We ran Boltzmann equation in r2SCAN+U on CoGa2O4 (No. 227) (temperature: 300) and found that its mean relative phonon linewidth at 300 K (BTE, r2SCAN+U) is 1.54 % and its relative contribution of phonon coherences to the lattice thermal conductivity at 300 K (BTE, r2SCAN+U) is 3.35 %.